Simulation summary

At the MACE-MPA-0 (machine-learned potential) level, Ta3NbCo8Al4 (Pm-3m) shows a volume of the unit cell (16 atoms) of 206.9 Å³.

At the r2SCAN meta-GGA level, FePt3Cu4 (P-1) shows a volume of the unit cell of 106.3 Å³ and a number of formula units Z of 1.

At the r2SCAN meta-GGA level, Rb2Nb(IO3)6 (R-3) shows a volume of the unit cell (hexagonal axes, 81 atoms) of 1340 Å³.

According to HSE06 hybrid DFT, Zr2AuZn (P4/mmm) has a volume of the unit cell (Z = 1) of 76.60 Å³.